With r2SCAN, we obtain for Cu2AuSiSe4 in I-42m an imaginary part of the interband dielectric function at 0.5 eV of 17, an imaginary part of the interband dielectric function at 0.75 eV of 11, an imaginary part of the interband dielectric function at 1 eV of 6.2, an imaginary part of the interband dielectric function at 1.25 eV of 3.1, an imaginary part of the interband dielectric function at 1.5 eV of 1.5 and an imaginary part of the interband dielectric function at 2 eV of 0.79.
With r2SCAN+rVV10, we obtain for La6CTe5 in C2/m a real dielectric function ε_1(633 nm) of 4.9 and an imaginary part of the relative permittivity at 633 nm of 3.7.
With HSE06 + spin-orbit coupling, we obtain for mobile holes (h⁺) in ZnWO₄ in C2/c a Seebeck coefficient S at T = 900 K and doping concentration 1e+18 cm⁻³ of 785 μV K⁻¹, a Seebeck coefficient S at T = 900 K and doping concentration 1e+19 cm⁻³ of 587 μV K⁻¹, a Seebeck coefficient S at T = 900 K and doping concentration 1e+20 cm⁻³ of 389 μV K⁻¹ and a Seebeck coefficient S at T = 900 K and doping concentration 1e+21 cm⁻³ of 201 μV K⁻¹.
Calculations on Zr3Ta3N in Fd-3m with r2SCAN yield a shear modulus of 56 GPa and a Young modulus of 150 GPa.
Calculations on Ba₈InGe₂ in C2/m with r2SCAN yield a density of states at the Fermi energy of 0.32 per eV per atom.
With r2SCAN, we obtain for LaPtIn₄ in Cmcm an electric field gradient V_zz at La of 9.23 ×10²¹ V/m², a La-site field-gradient asymmetry parameter of 0.08, a magnitude of the La quadrupole coupling constant of 46.0 MHz and a La NQR frequency ν_NQR (highest line) of 9.84 MHz.
With HSE06, we obtain for Fe₆Ta₄O₁₉ in P-31m a calculated band gap of 3.58 eV.
With Boltzmann equation in r2SCAN, with Nd's mass set to 40, we obtain for Ca2NdNbO6 in Pc (temperature: 300, mass of: Nd, mass: 40.0) an off-diagonal share of the phonon thermal conductivity at room temperature from r2SCAN Boltzmann transport with one atomic species assigned a different mass of 40.50 %, a four-phonon scattering fraction for heat-carrying modes at room temperature from the Boltzmann transport equation with r2SCAN and an altered atomic mass for one element of 21.7 %, a phonon mean free path at 50% cumulative lattice thermal conductivity at room temperature (BTE, r2SCAN, one element's mass changed) of 15.0 nm, a κ_L along a at room temperature (BTE, r2SCAN, one element's mass modified) of 2.16 W m-1 K-1, a phonon thermal conductivity along the b axis at room temperature from r²SCAN Boltzmann transport calculations with the mass of one atomic species modified of 1.99 W m-1 K-1 and a lattice thermal conductivity along the c axis at room temperature (BTE, r2SCAN, one element's mass modified) of 2.17 W m-1 K-1.
With AM05, we obtain for Au₆BSn₂ in Fm-3m a cell volume per atom of 17.8 Å³ per atom.
With r2SCAN+rVV10, we obtain for MgMn₂Rh₂P₄ in P2₁/m a ρ_calc of 5.92 g/cm3, an E_coh per atom of 4.48 eV/atom and a N(E_F) of 0.347 per eV per atom.
Calculations on NaNbS₂ in P6₃/mmc with r2SCAN yield a conduction-band Fröhlich electron–phonon coupling constant of 0.248, an electron polaron binding energy of 6.9 meV, an electron polaron effective mass of 0.64 m₀, a hole–LO-phonon Fröhlich coupling α_h of 0.257, a stabilisation energy of the hole polaron of 7.2 meV and an effective mass of the hole polaron of 0.67 m₀.
With r2SCAN, we obtain for Ba3P14 in P21/c a number of 5p electrons per barium atom in filled states of 6.0, an occupied Ba 5p band center relative to the valence band maximum of -12.97 eV, a number of 3p electrons per phosphorus atom in filled states of 3.6 and an occupied P 3p band center relative to the valence band maximum of -3.02 eV.
With r2SCAN, we obtain for Sr2GaSbS5 in Cmc21 a calculated band gap of 1.59 eV.
Calculations on CaPdCuAl in R3m with r2SCAN yield a CIE L* of 83, a CIE a* of 5, a color parameter b* of 10 and a colour coordinate C* (CIELAB) of 12.
With r2SCAN+rVV10, we obtain for Y2Bi4S9 in P-3c1 a vib. free energy (50 K) of 29 meV per atom, a vib. free energy (100 K) of 24 meV per atom, a vib. free energy (200 K) of 1 meV per atom, a vib. free energy (298 K) of -31 meV per atom, a vib. free energy (600 K) of -175 meV per atom and a vib. free energy (1000 K) of -426 meV per atom.
Calculations on the (40-1) Fe₇Ni₃ surface in C2/m with r2SCAN yield a surface energy γ of 2.35 J/m2.